DFT-r2SCAN predicts that Ni2NbGe2 (I4/mmm, No. 139) has a unit-cell volume of 138.7 Å³ and a number of formula units Z of 2. SevenNet-l3i5 (machine-learned potential) predicts that rock-salt BaTe (Fm-3m, No. 225) has a volume of the unit cell (Z = 4) of 351.3 Å³.